Calculated properties

r2SCAN+rVV10 run on Cs2GeSe2S (No. 12) finished: C44 = 4.6 GPa, C55 = 9.6 GPa, C66 = 2.4 GPa, C15 = 5.9 GPa, C25 = -0.8 GPa, C35 = -2.5 GPa
DFT-r2SCAN run on Ni2Zr3Ge4 (No. 12) finished: C44 = 58.1 GPa, C55 = 50.9 GPa, C66 = 90.4 GPa, C15 = -14.1 GPa, C25 = 18.0 GPa, C35 = -16.3 GPa
DFT-r2SCAN run on WFe2B4 (Immm) finished: C11 = 578 GPa, C12 = 158 GPa, C13 = 122 GPa, C22 = 489 GPa, C23 = 147 GPa, C33 = 514 GPa
DFT-r2SCAN run on La4RhPt2 (C2/m) finished: C44 = 16.6 GPa, C55 = 9.8 GPa, C66 = 18.5 GPa, C15 = 4.7 GPa, C25 = -2.2 GPa, C35 = 6.0 GPa
r2SCAN+rVV10 run on Y2PdSb2 (P63mc) finished: C11 = 148 GPa, C12 = 79.0 GPa, C13 = 50.2 GPa, C33 = 105 GPa, C44 = 53.0 GPa
DFT-r2SCAN run on Mn4NbHf (No. 216) finished: C11 = 202 GPa, C12 = 33.0 GPa, C44 = 91.4 GPa
DFT-r2SCAN run on CrCoAs2 (Pmn21) finished: C44 = 88.2 GPa, C55 = 39.8 GPa, C66 = 97.8 GPa
r2SCAN+rVV10 and r2SCAN run on chalcopyrite In0.5Al0.5As finished: C11 = 101 GPa, C12 = 52.8 GPa, C13 = 53.1 GPa, C33 = 100 GPa, C44 = 47.8 GPa, C66 = 47.6 GPa